Task: estimate the r2SCAN result for ZrNbMo (P3m1).
Answer: conventional cell volume 55.60 Å³ and number of formula units Z 1

Q: What does r2SCAN+rVV10 give for LiSrAs (Pnma)?
A: The unit-cell volume (12 atoms) is 274.8 Å³.

Q: What does r2SCAN give for NiV2Se4 (C2/m)?
A: The unit cell volume is 262.6 Å³ and the number of atoms in the cell is 14.

Q: What does PBE give for MnAl12Pb16 (Cm)?
A: The conventional cell volume is 1517 Å³ and the number of formula units Z is 2.

Q: What does PBEsol give for Zr3Al3C5 (P6_3/mmc)?
A: The cell volume V is 264.4 Å³, the number of formula units Z is 2 and the volume per atom is 12.02 Å³.

Q: What does LDA give for HgBeP (P63/mmc)?
A: The unit cell volume (Z = 2) is 98.90 Å³.

Q: What does PBEsol give for BaSrSc2Se6 (Cm)?
A: The conventional cell volume is 560.6 Å³ and the number of formula units Z is 2.

Task: estimate the GFN1-xTB (tight binding) result for AlGa3P3Sb (P3m1).
Answer: unit-cell volume (8 atoms) 188.6 Å³ and volume per atom 23.57 Å³

Task: estimate the PBEsol result for K2SnH6 (P-3m1).
Answer: cell volume V (Z = 1) 123.9 Å³

Task: estimate the MACE-MPA-0 (machine-learned potential) result for RuCoRh (Pmm2).
Answer: cell volume (6 atoms) 79.18 Å³

Task: estimate the MACE-MPA-0 (machine-learned potential) result for MgSiAs2 (Pna2_1).
Answer: unit cell volume (16 atoms) 388.3 Å³

Task: estimate the r2SCAN result for PtGeS (Pca2_1).
Answer: cell volume V (Z = 4) 205.4 Å³